Computed values

r2SCAN run on YRhPtZn (No. 216) finished: reflectance (450 nm) = 48 %, reflectance (550 nm) = 54 %, reflectance (633 nm) = 57 %, reflectance (650 nm) = 58 %